Ti2WMoS2Se6 (Pmm2, No. 25) by r2SCAN+D3(BJ) -> cell volume V (12 atoms) 246.3 Å³
ZnRuTeO6 (P42nm) by DFT-r2SCAN -> cell volume V 196.6 Å³, number of formula units Z 2
Ti3AuN (Pm-3m, No. 221) by DFT (LDA) -> cell volume V 66.87 Å³, number of formula units Z 1
CrFePt3Ni3 (P-4m2, No. 115) by MACE-MPA-0 (machine-learned potential) -> cell volume V (8 atoms) 106.3 Å³, volume per atom 13.29 Å³
CdHg3Zn4S8 (P3m1, No. 156) by SOGGA -> cell volume V 350.1 Å³, number of formula units Z 1, volume per atom 21.88 Å³
Be7SnTe8 (P3m1, No. 156) by DFT-PBEsol -> cell volume V 373.4 Å³, number of atoms in the cell 16, volume per atom 23.34 Å³
LaPdGa2 (Cmmm, No. 65) by MACE-MPA-0 (machine-learned potential) -> cell volume V 347.3 Å³, number of formula units Z 4
AlMo3Se3 (P63/m) by DFT-r2SCAN -> cell volume V (14 atoms) 295.5 Å³, volume per atom 21.11 Å³
ScTaSi2O8 (I-4m2, No. 119) by r2SCAN0 -> cell volume V (24 atoms) 244.3 Å³
Ta3NbW4 (Pmmm, No. 47) by optB88-vdW -> cell volume V 136.4 Å³, number of atoms in the cell 8
CaIr2Ge2 (Fmmm) by DFT-HSE06 -> cell volume V (20 atoms) 357.4 Å³
Lu2Ni21B6 (Fm-3m) by DFT-r2SCAN -> cell volume V (Z = 4) 1170 Å³
In4AlPAs4 (R3m, No. 160) by PET-MAD-S 1.6 (machine-learned potential) -> cell volume V (hexagonal axes, 30 atoms) 801.6 Å³, volume per atom 26.72 Å³
InGaAlP3 (Imm2, No. 44) by revPBE -> cell volume V 277.4 Å³, number of atoms in the cell 12, volume per atom 23.11 Å³
WMo (Fd-3m, No. 227) by DFT-PBEsol -> cell volume V 248.4 Å³, number of formula units Z 8
B1 lead(II) selenide by GFN1-xTB (tight binding) -> cell volume V (Z = 4) 208.3 Å³, volume per atom 26.04 Å³
ScZr3Te4 (P-3m1, No. 164) by r2SCAN+rVV10 -> cell volume V (Z = 1) 192.6 Å³, volume per atom 24.07 Å³
A15 trichromium silicide by OFR2 -> cell volume V (Z = 2) 89.36 Å³
InAl5As6 (P3m1) by MACE-MPA-0+D3(BJ) (machine-learned potential) -> cell volume V 284.4 Å³, number of atoms in the cell 12
Sc8HfN6 (R-3, No. 148) by DFT-r2SCAN -> cell volume V (hexagonal axes) 635.4 Å³, number of formula units Z 3
As2OSe2 (P2_1, No. 4) by rVV10 -> cell volume V 224.6 Å³, number of formula units Z 2, volume per atom 22.46 Å³
Mn3SnN (Pm-3m, No. 221) by DFT-PBE -> cell volume V 58.10 Å³, number of formula units Z 1
LiPdGa2 (Fm-3m, No. 225) by PET-OMAD-S (machine-learned potential) -> cell volume V 224.9 Å³, number of formula units Z 4
SrHTe (R3m, No. 160) by r2SCAN+rVV10 -> cell volume V (hexagonal axes, 18 atoms) 456.3 Å³, volume per atom 25.35 Å³
Sb8S6Te5Se (Pm) by PBE+D3(BJ) -> cell volume V 551.1 Å³, number of formula units Z 1, volume per atom 27.55 Å³
CuScS2 (P3m1) by DFT-r2SCAN -> cell volume V 72.44 Å³, number of formula units Z 1, volume per atom 18.11 Å³
WNBr3 (Cmc2_1, No. 36) by r2SCAN+rVV10 -> cell volume V (Z = 4) 592.0 Å³
AgScSe2 (P3m1, No. 156) by r2SCAN+rVV10 -> cell volume V 93.88 Å³, number of formula units Z 1, volume per atom 23.47 Å³
Ta3TiW2C3 (P3m1) by HISS -> cell volume V 116.7 Å³, number of atoms in the cell 9
MgMn2HgTe4 (Pm, No. 6) by DFT-r2SCAN (remark: not the ground state) -> cell volume V 266.6 Å³, number of formula units Z 1, volume per atom 33.33 Å³
Sr3Zn2Sn2 (Immm, No. 71) by DFT-r2SCAN -> cell volume V 433.8 Å³, number of atoms in the cell 14
BaSbAs (P3m1, No. 156) by DFT-PBEsol -> cell volume V (Z = 1) 93.65 Å³